{"compound": "TiRhNiAl", "space_group": "F-43m", "method": "r²SCAN", "length of lattice vector a [Å]": 5.981, "D_calc [g/cc]": 7.339, "mean nearest-neighbour distance [Å]": 2.590}
{"compound": "Ag5Ga2Al2", "space_group": "C2/m", "method": "r²SCAN", "Al quadrupolar coupling constant CQ (absolute value) [MHz]": 3.78, "max. NQR freq. (Al) [MHz]": 1.01}
{"compound": "CdO(100) covered by rhombohedral Al2O3(0001)", "method": "r²SCAN+rVV10 with HSE06 band edges", "valence band offset Ev(film) − Ev(substrate) [eV]": -1.70, "conduction band offset Ec(film) − Ec(substrate) [eV]": 5.61}
{"compound": "VOF3 (vanadyl trifluoride)", "space_group": "P2_12_12_1", "method": "r²SCAN+rVV10", "distance between the nearest vanadium and oxygen atoms [Å]": 1.60, "distance between the nearest vanadium and fluorine atoms [Å]": 1.71}
{"compound": "TlNpTaO6", "space_group": "Imma", "method": "HSE", "theoretical bandgap [eV]": 3.34}
{"compound": "(11-20) Ba5Sr2 surface", "space_group": "R-3m", "system": "film 6.8 angstroms in thickness", "method": "r²SCAN", "E_surf [J/m2]": 0.33}
{"compound": "Cu3GeF8", "space_group": "C222", "method": "r²SCAN", "magnetic polarization J [T]": 0.072, "P(EF) [%]": -100}
{"compound": "4H-SiC", "space_group": "P63mc", "system": "interstitial C next to interstitial F", "method": "HSE", "net magnetic moment of the defect with charge -2 [μB]": 1, "net magnetic moment of the defect with charge -3 [μB]": 0}
{"compound": "InPaBr6", "space_group": "C2/m", "method": "r²SCAN+rVV10", "Br 4p orbital occupancy per atom": 5.2, "VBM-referenced center of mass of the occupied Br 4p partial DOS [eV]": -2.17}
{"compound": "Ta3In", "space_group": "Cmmm", "method": "HSE", "remark": "doubtful: it includes the strain energy of another functional's geometry", "enthalpy of formation [eV atom⁻¹]": 0.03}
{"compound": "Ca2MgReN4", "space_group": "Pmn21", "method": "HSE", "maximum absolute local magnetic moment on Re (atomic-sphere integration) [μB]": 0.31}
{"compound": "C8H20N2O10", "space_group": "P2_1/c", "method": "r²SCAN+rVV10", "C 2p orbital occupancy per atom": 2.4, "VBM-referenced center of mass of the occupied C 2p partial DOS [eV]": -5.19, "H 1s orbital occupancy per atom": 0.6, "VBM-referenced center of mass of the occupied H 1s partial DOS [eV]": -5.96, "O 2p orbital occupancy per atom": 4.7, "VBM-referenced center of mass of the occupied O 2p partial DOS [eV]": -3.28}